Calculated properties

crystal; space group; system; method; remark; result; experiment
Cu2O; Cmcm; -; r²SCAN; -; "principal component of the electric field gradient at the oxygen site -3.78 ×10²¹ V/m²; EFG asymmetry parameter η at the O site 0.92; magnitude of the O quadrupole coupling constant 2.34 MHz; highest ν_NQR(O) 0.627 MHz"; -
fergusonite YNbO4; C2/c; substitutional silicon on the niobium site, substituted fraction x = 1/4; GGA-PBEsol; -; substitutional energy 2.79 eV; -
CaCuN; P4/mmm; -; r²SCAN; -; "ε2^inter(3 eV) 6.0; ε2^inter(5 eV) 3.0"; -
(CS2)(S12); R-3m; (10-10) surface plane; r2SCAN+rVV10; -; specific surface energy 0.16 J/m^2; -
Li3Ta12O31; Pm; -; r²SCAN; -; "Ta 5d orbital occupancy per atom 2.3; occupied Ta 5d band center relative to the Fermi level -5.12 eV; O 2p orbital occupancy per atom 4.9; occupied O 2p band center relative to the Fermi level -3.86 eV"; -
ScAuSn; P63mc; -; LAK; doubtful: it includes the strain energy of another functional's geometry; enthalpy of formation -0.60 eV atom⁻¹; -
Hf2CBi2; R-3m; -; r2SCAN+rVV10; -; "CIE L* 79; a* 1; b* (CIELAB color) 2; C* 2"; -
Mg7Ag2Zn2; Imm2; -; r²SCAN; -; "energy width ΔE of the hyperbolic window 0.00 eV; interband ε2 averaged over 800–2500 nm 62"; -
C11H7NO2; P-1; -; r2SCAN + spin-orbit coupling; -; SOC-corrected r2SCAN band gap 1.94 eV; -
Rh2CdCu3; Cmmm; -; r²SCAN; -; atomic volume 13.5 Å³ per atom; -
Zr5Rh2Al4; Pbam; -; r²SCAN; -; "plasma energy 2.62 eV; vF,rms 3.56 ×10⁵ m/s; figure of merit ρ0λ 27.6 ×10⁻¹⁶ Ω m²; ħω_p,min 1.33 eV; maximum Drude plasma frequency 3.81 eV; electrical resistivity times electron mean free path (ρ·λ) for transport along the best axis 14.3 ×10⁻¹⁶ Ω m²"; -
RbYSe2; R-3m; -; r2SCAN+rVV10 shifted to the HSE06 gap; -; "refractive index at 589 nm (E ⊥ c) 2.42; RI at 589 nm (along c) 2.29"; -
PtAu2In2Bi2; C2/m; -; r2SCAN+rVV10; -; "CIE L* 87; a* -1; b* (CIELAB color) 2; C* 3"; -
ordered CdTe0.8Se0.2; P3m1; electrons in the conduction band; r2SCAN + spin-orbit coupling; The undoped crystal's own electrons and holes change the coefficient by 10 μV/K or more up to 10¹⁸ per cm³ at 900 K, and the second set's often at heavier doping and lower temperature too. Those values hang on the gap, and on giving electrons and holes the same relaxation time. r2SCAN usually makes a gap too narrow. HSE06 gives these bands a gap of 0.89 eV; "Seebeck coefficient at 900 K and a carrier concentration of 1e+18 cm⁻³ -303 μV K⁻¹; Seebeck coefficient at 900 K and a carrier concentration of 1e+19 cm⁻³ -177 μV K⁻¹; Seebeck coefficient at 900 K and a carrier concentration of 1e+20 cm⁻³ -59 μV K⁻¹"; -
KH3Se2O6; Pbcn; -; r2SCAN+rVV10; -; atomic volume 12.6 Å³ per atom; -
MgHfPd; P4/nmm; -; r²SCAN; -; ρλ along the worst axis 15.5 ×10⁻¹⁶ Ω m²; -
Fe3Ni2Rh2; C2/m; -; r²SCAN; -; "avg. Bader charge (Fe) 0.42 e; avg. Bader charge (Ni) -0.03 e; avg. Bader charge (Rh) -0.61 e"; -
defect chalcopyrite CdGa2Te4; -; -; r²SCAN; -; "mass density 5.510 g/cm^3; mean distance to the closest neighbouring atom 2.669 Å; unit cell dimension a 6.221 Å; c-axis length 11.87 Å; mean Cd-site bond distance (CN = 4) 2.841 Å"; density = 5.77 g/cm³ (defect chalcopyrite), a = 6.093, c = 11.81 Å (defect chalcopyrite, 298 K)
L21 NbRu2Al; -; substitutional calcium on the niobium site, substituted fraction x = 1/8; GGA-PBEsol; -; substitutional energy 2.88 eV; -
Ca3MgSc3Se8; R-3m; -; r²SCAN; -; "CIE L* 53; a* 1; b* (CIELAB color) -9; C* 9"; -
Cs4CaPb3F12; Im-3m; -; r²SCAN; -; "average volume of cesium atoms by Bader partitioning 36.7 Å^3; average volume of calcium atoms by Bader partitioning 11.8 Å^3; average volume of lead atoms by Bader partitioning 20.7 Å^3; average volume of fluorine atoms by Bader partitioning 17.5 Å^3"; -
CsAg2MoBr8; P-1; -; r2SCAN+U+rVV10 shifted to the HSE06 gap; -; "calculated absorption edge offset above Eg 0.13 eV; direct absorption edge (α = 10 μm⁻¹) 0.66 eV; direct absorption coefficient at 589 nm 18 per μm; ideal solar conversion efficiency of a 0.5 micron thick PV cell without phonon-assisted absorption 6.9 %"; -
Cu2CdSnSe2S2; C2; -; HSE06; -; "calculated min. direct gap 0.95 eV; calculated band gap with SOC 0.92 eV; mass density 5.21 g/cm^3; decomposition energy (negative if stable) 3 meV/atom"; -
CoSnWO6; P4_2nm; -; r2SCAN+U+rVV10; -; "maximum magnetic moment on an individual atom 2.60 μB; spontaneous magnetization 0.00 T; energetic preference for ferromagnetism over the lowest-lying alternative ordering -2 meV per magnetic atom"; -
C16H18N2O9; P1; -; r2SCAN+rVV10; -; "G 7.4 GPa; Young's modulus 19.3 GPa; Poisson's coefficient ν 0.31; mass density 1.60 g/cm^3; bulk modulus of elasticity 14.5 GPa; AU 6.3"; -
LaSeS; P21/c; (100) surface; r²SCAN; -; specific surface energy 0.63 J/m^2; -
Rb3AuGe4; Pmmn; -; r²SCAN; -; enthalpy of formation -0.32 eV atom⁻¹; -
Sr2ScAlO5; Cmc2_1; -; r²SCAN; -; "principal component of the electric field gradient at the scandium site 2.60 ×10²¹ V/m²; EFG asymmetry parameter η at the Sc site 0.75; magnitude of the Sc quadrupole coupling constant 13.8 MHz; highest ν_NQR(Sc) 2.78 MHz; principal component of the electric field gradient at the aluminum site 2.26 ×10²¹ V/m²; EFG asymmetry parameter η at the Al site 0.46"; -
Cs2HgS; Fm-3m; -; HSE06; -; calculated band-gap energy 2.50 eV; -
Zr2NiAs2; P6_3/mmc; -; r²SCAN; -; "ε2^inter(3 eV) 15; ε2^inter(5 eV) 11"; -
BaGeTeO6; P-6c2; barium vacancy defect, growth conditions giving the lowest defect formation energy; r2SCAN with HSE06 band edges; -; E_form (EF at midgap) 3.31 eV; -
Y6Ir2O; P2_1/c; -; r²SCAN; -; "elastic stiffness C11 122 GPa; elastic stiffness C12 60.2 GPa; elastic stiffness C13 61.6 GPa; elastic stiffness C22 112 GPa; elastic stiffness C23 63.4 GPa; elastic stiffness C33 93.1 GPa"; -